Calculated properties

With r2SCAN, we obtain for mercury cadmium oxide (HgCd3O4) (Pmn2_1) a √⟨u_a²⟩ of Hg at 298 K of 0.152 Å, a root-mean-square displacement of mercury atoms along b at 298 K of 0.152 Å, a √⟨u_c²⟩ of Hg at 298 K of 0.135 Å, a √⟨u_a²⟩ of Cd at 298 K of 0.121 Å, a root-mean-square displacement of cadmium atoms along b at 298 K of 0.122 Å and a √⟨u_c²⟩ of Cd at 298 K of 0.133 Å. Calculations on Pt2AgSn (Fm-3m) with PET-MAD-S 1.6 (machine-learned potential) yield a lowest optical-branch frequency at the BZ center (negative for an imaginary mode) of 70.77 cm-1. Calculations on LaAcO2Te (I4mm) (at 300 K) with r2SCAN yield a lattice thermal conductivity (kL) of 6.5 W/m-K, an isotopically pure lattice thermal conductivity of 6.6 W/m-K, a lattice thermal conductivity including grain-boundary scattering (100 nm grains) of 4.7 W/m-K, a thermal diffusivity α (lattice only) of 4.1 mm²/s, a volumetric specific heat at constant volume of 1.58 MJ/(m³ K) and a mode-heat-capacity-weighted average anharmonic linewidth as a percentage of frequency of 1.5. Calculations on TlLu(CO3)2 (C2/c) with r2SCAN shifted to the HSE06 gap yield a n(0) of 1.78, an electronic contribution to the dielectric constant of 3.18, a refractive index at a wavelength of 589 nm of 1.81, a Δn (long-wavelength limit) of 0.142, a double refraction for 589 nm light of 0.150 and an Abbe value of 41. With r2SCAN with HSE06 band edges, we obtain for a Li_i center in lithium thallium oxide (Li5TlO4) (P4_2/nmc) (remark: further charges may be stable) a N_unpaired (q = +1) of 0.00 and a N_unpaired (q = 0) of 1. Calculations on La5RhZn2 intermetallic (Pbam) with r2SCAN yield an average La Bader charge of 1.01 e, an average Rh Bader charge of -2.04 e and an average Zn Bader charge of -1.50 e. Calculations on the (Si_Ga + Se_As) complex in gallium arsenide (GaAs) with r2SCAN yield an E(2+/0) - E_VBM of 0.87 eV. With r2SCAN, we obtain for lithium bismuth sulfide (LiBi3S5) (C2/m) a VB1–VB2 splitting of 0.04 eV. Calculations on silver sulfide (Ag2S) (Cmcm) with r2SCAN+SOC yield a S (undoped, τ ∝ 1/DOS, 900 K) of -795 μV/K. With r2SCAN+rVV10, we obtain for Li5AsSe4Br2 (Amm2) a mean atomic volume of 22 A^3/atom. With r2SCAN, we obtain for In2Ga3Sn intermetallic (C2/c) a ρ × λ (worst axis) of 11.0 ×10⁻¹⁶ Ω m². Calculations on Fr2AgCl4 (P4/mmm) with r2SCAN+rVV10 yield an average Fr Bader charge of 0.88 e, an average Ag Bader charge of 0.77 e and an average Cl Bader charge of -0.63 e. With r2SCAN, we obtain for Hf4GaC2S (P-6m2) an abs. cross section per particle volume (small sphere in water, 400–700 nm) of 17 μm²/μm³ and an abs. cross section per particle volume (small sphere in water, 700–1350 nm) of 5.3 μm²/μm³. With r2SCAN+rVV10, we obtain for YPSe2S2 (P-1) a nearest-neighbour P–S distance of 2.00 Å, a nearest-neighbour P–Se distance of 2.22 Å and a nearest-neighbour Y–S distance of 2.72 Å. Calculations on Ba3Sr2CaO6 (P-62m) with optB88-vdW (remark: doubtful: it includes the strain energy of another functional's geometry) yield a BaSrO2–BaCaO2 mixing energy (P-6m2 endmembers as reference) of 3.154 meV atom⁻¹. With HSE06, we obtain for cesium rubidium lanthanum bromide (CsRb2LaBr6) (P2_1/c) a calculated bandgap of 5.7 eV. With PBEsol+DMFT, we obtain for Ta2CoAl3 intermetallic (R-3m) a long-time d-shell moment in the paramagnet (maximum over sites) of 0.258 μ_B, an instantaneous d-shell moment (maximum over sites) of 1.404 μ_B and a mass enhancement m*/m of 1.195. Calculations on CaLaPdGa intermetallic (F-43m) with r2SCAN yield a La 5d electron count per atom (filled states) of 2.4, an occupied La 5d band center relative to the Fermi level of -1.86 eV, a La 4f electron count per atom (filled states) of 0.2, an occupied La 4f band center relative to the Fermi level of -1.52 eV, a Pd 4d electron count per atom (filled states) of 9.4 and an occupied Pd 4d band center relative to the Fermi level of -2.74 eV. With r2SCAN+U+rVV10 and HSE06, we obtain for chromium tantalum fluoride (CrTa2F12) (P-1) a static dielectric constant κ of 5. Calculations on Ni2IrSn intermetallic (P4/mmm) with r2SCAN yield a main component Vzz of the EFG tensor at Ni of 2.57 ×10²¹ V/m², a η of the EFG at Ni of 0.50, a magnitude of CQ(Ni) of 10.1 MHz, a frequency of the uppermost Ni NQR line of 5.23 MHz, a main component Vzz of the EFG tensor at Sn of 7.95 ×10²¹ V/m² and a η of the EFG at Sn of 0.00. With r2SCAN, we obtain for copper palladium oxide (CuPdO2) (Pmna) a min. magnon speed of 24 km/s. Calculations on Rb3KNa2Bi2 intermetallic (P3m1) with r2SCAN+rVV10 yield a frequency of the highest phonon mode of 151 cm-1, a highest long-wavelength LO phonon frequency ωLO of 151 cm-1, a first moment of the normalized phonon density of states of 80 cm-1, a Debye temp. (from avg. phonon frequency) of 153 K, a widest phononic band gap of 18 cm-1 and a zero-point energy correction of 14.8 meV atom⁻¹. Calculations on cesium silver fluoride (Cs3AgF5) (P4/mbm) with r2SCAN yield a hull distance of 41 meV atom⁻¹, a cohesive energy Ec of 3.44 eV/atom and a density ρ of 4.75 g/cc. Calculations on a N_Se center in bismuth indium tin selenide (Bi3InSn2Se8) (C2/m) (4i, frac. coords. 0.34 0 0.32, growth conditions minimizing the defect's E_form) with r2SCAN+rVV10 with HSE06 band edges yield a formation energy E_f of the defect with charge +1 for a Fermi level at the top of the valence band of 3.42 eV, a formation energy E_f of the defect with charge 0 for a Fermi level at the top of the valence band of 2.89 eV and a formation energy E_f of the defect with charge -1 for a Fermi level at the top of the valence band of 2.90 eV. Calculations on platinum thallium antimonide (Pt3Tl2Sb) (P6/mmm) with r2SCAN+rVV10 yield a calculated bandgap of 0.0 eV. With r2SCAN+rVV10 with HSE06 band edges, we obtain for MoSi2-type OsAl2 (001) covered by bcc W (110), coincidence cell 2 (remark: this method failed a lab check: a barrier's change between two metals on one substrate) an electron barrier height of 0.375 eV and a hole barrier height of 0.659 eV. Calculations on a Vac_Ni⁰ center (12-fold site) in scandium nickel boride (Sc3Ni7B2) (C2/m) (relative to the pure elements, supercell of 36 atoms) with LDA (remark: doubtful: it includes the strain energy of another functional's geometry) yield an energy of formation of 2.8 eV. Calculations on SrSO3 (P2_1/m) (T = 300 K) with r2SCAN yield a third-order force as a percentage of the second-order force for classical thermal displacements of 14, a Γ_4ph as a percentage of Γ_total for heat-carrying phonons of 18 and a coherence contribution to lattice thermal conductivity in percent of 8. Calculations on crystalline Pt3Ti on amorphous HfSiO4 with 4.5 O/nm² between them with r2SCAN (remark: a learned potential made the glass) yield a separated-electrode WF of 5.351 eV and a W_sep (unrelaxed) of 2.312 J/m^2. Calculations on CaLa3Au2 (Pmc21) with r2SCAN yield a formation energy per atom of -0.6 eV/atom. Calculations on Sc3SiSe (P21/m) with r2SCAN yield a ρ × λ (worst axis) of 29.3 ×10⁻¹⁶ Ω m² and a transport spin polarization of 1 %. Calculations on Ba2GeS4 (Ama2) with r2SCAN+rVV10 yield an average QTAIM atomic volume of Ba of 27.6 Å3, an average QTAIM atomic volume of Ge of 12.8 Å3 and an average QTAIM atomic volume of S of 32.9 Å3.